With r2SCAN+rVV10 shifted to the HSE06 gap, we obtain for C6H8CdN10O4 in C2/c, No. 15 a long-wavelength refractive index of 1.68, an ion-clamped dielectric constant of 2.81, an index of refraction at 589 nm of 1.70, a zero-frequency electronic birefringence Δn(0) of 0.185, an optical anisotropy Δn (589 nm) of 0.195 and an Abbe number (ν_d) of 43.

Calculations on SnHf2Se5Te in Cm, No. 8 with r2SCAN+rVV10+SOC yield an average volume per atom of 27.1 Å³ per atom.